First-principles data

Within GGA-PBE, C54 TiGe2 [#70] is found to have a unit cell volume (Z = 8) of 394.6 Å³.